| crystal | symmetry | case | method | 50% thermal conductivity accumulation frequency [cm-1] | 90% thermal conductivity accumulation frequency [cm-1] |
|---|---|---|---|---|---|
| orthorhombic LuGaO<sub>3</sub> | - | calculated at 300 K | r2SCAN | 61 | 235 |
| K<sub>2</sub>NaInAs<sub>2</sub> | Ibam | calculated at 300 K | r2SCAN+rVV10 | 38 | 105 |
| CrZrTaO<sub>6</sub> | P4<sub>2</sub>nm | calculated at 600 K | r2SCAN+U | 77 | 234 |
| MgZnHfO<sub>4</sub> | Imma | calculated at 300 K | r2SCAN | 57 | 149 |
| Ag<sub>3</sub>SnP<sub>7</sub> | P2<sub>1</sub>/m | calculated at 600 K | r2SCAN | 33 | 88 |
| Na2Ca2(CO3)3 | Amm2 | at 300 K | r2SCAN | 72 | 226 |
| Li3TaO4 | C2/m | at 300 K | r2SCAN | 86 | 230 |
| Cu<sub>2</sub>GaAlSe<sub>4</sub> | I-42m | calculated at 300 K | r2SCAN | 32 | 81 |
| BaZr(BO<sub>3</sub>)<sub>2</sub> | R-3c | calculated at 300 K | r2SCAN | 67 | 225 |
| AgAlCr4S8 | F-43m | at 600 K | r2SCAN | 40 | 170 |
| Ba<sub>3</sub>Y<sub>2</sub>Cu<sub>2</sub>PtO<sub>10</sub> | C2/m | calculated at 300 K | r2SCAN | 54 | 199 |
| NiCr<sub>2</sub>TiO<sub>6</sub> | R3 | calculated at 300 K | r2SCAN+U | 88 | 204 |
| Ca<sub>3</sub>SnSe<sub>4</sub> | P4/mmm | calculated at 300 K | r2SCAN+rVV10 | 84 | 136 |
| Ca<sub>3</sub>Ga<sub>2</sub>N<sub>4</sub> | C2/c | calculated at 300 K | r2SCAN | 71 | 212 |
| 6H-Ba<sub>3</sub>Cr<sub>2</sub>MoO<sub>9</sub> | - | calculated at 600 K | r2SCAN+U | 61 | 242 |
| HoPdBi | F-43m | at 300 K | r2SCAN | 53 | 108 |